r²SCAN+rVV10 run on RbZnAlAs2 (Cmme) finished: E(VB) − E(VB−1) = 0.39 eV